1. ZnNi9O10 (space group P-1): r2SCAN+U and HSE06 highest polar longitudinal frequency 591 cm-1
2. Sr8V6O19 (space group C2): r2SCAN+U and HSE06 highest polar longitudinal frequency 879 cm-1
3. CaCu2S2 (space group P-3m1): DFT (r2SCAN) highest polar longitudinal frequency 328 cm-1
4. Fe(N2H5)2(SO4)2 (iron(II) hydrazinium sulfate) (space group P-1): r2SCAN+U+rVV10 and HSE06 highest polar longitudinal frequency 3468 cm-1